{"formula": "HfLu on amorphous Al2O3", "xc": "r2SCAN with HSE06 band edges", "remark": "a learned potential made the glass; doubtful", "hole barrier [eV]": 4.885}